First-principles data

[r2SCAN] MoWC (Pca2₁): unit cell volume (12 atoms) = 149.0 Å³
[LDA] CoSb₆Te₂ (P6̄2m): unit cell volume (Z = 1) = 225.8 Å³
[r2SCAN] Be₅CuZr₃ (P6̄2m): unit cell volume = 125.8 Å³, number of formula units Z = 1, volume per atom = 13.98 Å³
[r2SCAN] Zn₅V₃Nb₂Ti₂ (P6̄m2): unit cell volume = 178.7 Å³, number of atoms in the cell = 12
[LDA] CuAu-type GaInAs₂: unit cell volume = 98.88 Å³, number of formula units Z = 1
[PBEsol] Sn₂GeSi (P3m1): unit cell volume = 110.6 Å³, number of formula units Z = 1
[rVV10] WNbS₃Se (P3m1): unit cell volume = 239.9 Å³, number of formula units Z = 2
[r2SCAN] IrKCs₂O₆ (Fm3̄m): unit cell volume = 726.0 Å³, number of formula units Z = 4
[PBE] FeS (P63/mmc): unit cell volume (Z = 2) = 48.98 Å³
[r2SCAN+SOC] TaMo2B2 (P4/mbm): unit cell volume = 117.7 Å³, number of formula units Z = 2
[PBEsol] AlInPAs (R3m): unit cell volume (hexagonal axes, 12 atoms) = 289.2 Å³
[PBE] wurtzite FeN: unit cell volume = 37.96 Å³, number of formula units Z = 2
[r2SCAN+rVV10] InK₆Te₄Cl (P6₃mc): unit cell volume (Z = 2) = 876.0 Å³, volume per atom = 36.50 Å³
[r2SCAN] Ga₅N₄Sb (R3m): unit cell volume (hexagonal axes) = 439.3 Å³, number of formula units Z = 3
[r2SCAN+rVV10] OsPt2Sb2As2Te2 (Pca21): unit cell volume (Z = 4) = 753.8 Å³
[HSE06] ZrHfGe₂As₂ (P4mm): unit cell volume = 111.1 Å³, number of formula units Z = 1